[DFT-PBEsol] VHfCN (space group R3m): cell volume (hexagonal axes, Z = 3) = 122.4 Å³, volume per atom = 10.20 Å³
[PBEsol+D3(BJ)] CaBiO2Cl (space group P2_1/m): cell volume (Z = 2) = 186.0 Å³, volume per atom = 18.60 Å³
[DFT-r2SCAN] BaSrAu6Ga4 (space group P6/mmm): cell volume (12 atoms) = 253.7 Å³
[DFT-PBEsol] K6B2AsP3 (space group P1): cell volume (Z = 1) = 343.5 Å³, volume per atom = 28.62 Å³
[DFT-PBE] RbCaH3 (space group Pm-3m): cell volume = 93.65 Å³, number of formula units Z = 1
[DFT-PBE] marcasite-type RuSb2 (space group Pnnm): cell volume = 131.3 Å³, number of formula units Z = 2
[DFT-r2SCAN] HoHP4O12 (space group P21/c): cell volume (72 atoms) = 915.1 Å³
[SCAN] ordered Mg2Ge0.5Si0.5O4 (space group F-43m): cell volume (56 atoms) = 540.3 Å³
[r2SCAN+rVV10] HfTiSbSe6 (space group P2_1/m): cell volume (72 atoms) = 1822 Å³
[DFT-PBE] Ag (space group C2/m): cell volume = 35.65 Å³, number of atoms in the cell = 2, volume per atom = 17.83 Å³
[EAM (force field)] PtPd2Au (space group P4/mmm): cell volume = 60.83 Å³, number of atoms in the cell = 4
[DFT-r2SCAN] Ca5Ga4 (space group C2/m): cell volume = 491.0 Å³, number of atoms in the cell = 18
[r2SCAN+rVV10] ZnICl (space group Cmmm): cell volume (12 atoms) = 375.2 Å³
[DFT-r2SCAN] Ba(OH)2·H2O (space group Pmc21): cell volume = 170.2 Å³, number of formula units Z = 2, volume per atom = 10.64 Å³
[DFT-HSE06] In6MoO12 (space group R-3): cell volume (hexagonal axes) = 697.2 Å³, number of atoms in the cell = 57
[PET-MAD-S 1.6 (machine-learned potential)] LiCaPb2 (space group F-43m): cell volume = 444.4 Å³, number of atoms in the cell = 16, volume per atom = 27.77 Å³
[DFT-r2SCAN] Sc2B3 (space group R-3m): cell volume (hexagonal axes) = 346.2 Å³, number of formula units Z = 6, volume per atom = 11.54 Å³
[SCAN] AlN (space group P4_2/mnm): cell volume = 86.18 Å³, number of atoms in the cell = 8
[PET-OMat-S (machine-learned potential)] BaIrCu (space group C2/m): cell volume = 302.5 Å³, number of formula units Z = 4
[HSE06+D3] C10H22Cl4Se2Sn (space group C2/c): cell volume = 1837 Å³, number of atoms in the cell = 156
[PBEsol+D3(BJ)] periclase (MgO): cell volume (Z = 4) = 74.17 Å³
[LAK] rock-salt ScSb: cell volume = 211.4 Å³, number of atoms in the cell = 8
[DFT-r2SCAN] LiSiB6 (space group Cmce): cell volume (Z = 8) = 563.8 Å³
[MACE-MPA-0 (machine-learned potential)] W2Ir3Zn (space group P4/mmm): cell volume = 88.80 Å³, number of atoms in the cell = 6
[RPBE] Ni2HfGa (space group Fm-3m): cell volume (16 atoms) = 231.5 Å³, volume per atom = 14.47 Å³
[DFT-r2SCAN] LaLu2NiAl3Ge2 (space group Amm2): cell volume (Z = 2) = 351.2 Å³
[DFT-r2SCAN] TaNb2Si2 (space group P4/mbm): cell volume (Z = 2) = 157.6 Å³
[SevenNet-l3i5 (machine-learned potential)] MoSi2-type OsAl2: cell volume (6 atoms) = 84.52 Å³
[DFT-r2SCAN] Nd3Rh3Si (space group Cmcm): cell volume = 604.2 Å³, number of atoms in the cell = 28
[DFT-r2SCAN] V2Fe3Al (space group P4/mmm): cell volume (Z = 1) = 70.56 Å³
[DFT-r2SCAN] CsSeO4 (space group I4_1/amd): cell volume = 482.7 Å³, number of formula units Z = 4, volume per atom = 20.11 Å³
[DFT-r2SCAN] TaRu (space group P4/nmm): cell volume = 63.83 Å³, number of formula units Z = 2, volume per atom = 15.96 Å³